PBEsol gives NaBaPbNbO6 in F-43m, #216 a unit-cell volume of 560.3 Å³ and a number of formula units Z of 4.

r2SCAN+rVV10 predicts that Sn4S2TeSe in Pm, #6 has a unit-cell volume of 219.5 Å³ and a number of formula units Z of 1.

r2SCAN gives ScAl3N4 in Amm2, #38 a unit-cell volume of 182.8 Å³, a number of formula units Z of 2 and a volume per atom of 11.42 Å³.

r2SCAN gives ilmenite-type zinc metasilicate a unit-cell volume (hexagonal axes) of 268.8 Å³ and a number of atoms in the cell of 30.

MACE-MPA-0+D3(BJ) (machine-learned potential) gives Pb2Ga2O5 in Ima2, #46 a unit-cell volume (36 atoms) of 503.8 Å³.

PBE predicts that Mn2RhIr in P4/mmm, #123 has a unit-cell volume (4 atoms) of 53.40 Å³ and a volume per atom of 13.35 Å³.

PBEsol predicts that LaRhCo2 in R-3m, #166 has a unit-cell volume (hexagonal axes) of 215.7 Å³ and a number of formula units Z of 3.

PET-OMAD-S (machine-learned potential) gives TaNbN2 in P-6m2 a unit-cell volume of 42.62 Å³, a number of formula units Z of 1 and a volume per atom of 10.66 Å³.